formula & symmetry & theory & valence spin splitting [meV] & valence spin splitting coefficient α [eV Å] & conduction spin splitting [meV] & conduction spin splitting coefficient α [eV Å] \\
\hline
SrAg$_2$O$_2$ & I4$_1$/amd, #141 & r2SCAN+SOC & 0.00 & 0.00 & 0.00 & 0.00 \\
Ba2CaIn2P4 & C2/m & r2SCAN+SOC & 0.00 & 0.00 & 0.00 & 0.00 \\
CaHf(PO$_4$)$_2$ & P-3m1, #164 & r2SCAN+SOC & 0.00 & 0.00 & 0.00 & 0.00 \\
BaSr$_4$Ti$_5$O$_{15}$ & P4/mmm, #123 & r2SCAN+SOC & 0.00 & 0.00 & 0.00 & 0.00 \\
Li$_5$GaO$_4$ & Pmmn, #59 & r2SCAN+SOC & 0.00 & 0.00 & 0.00 & 0.00 \\
LiScGeO4 & Pnma & r2SCAN+SOC & 0.00 & 0.00 & 0.00 & 0.00 \\
NaBaScF$_6$ & P-31c, #163 & r2SCAN+SOC & 0.00 & 0.00 & 0.00 & 0.00 \\
K2NiF4-type Rb$_2$ZnF$_4$ & - & r2SCAN+SOC & 0.00 & 0.00 & 0.00 & 0.00 \\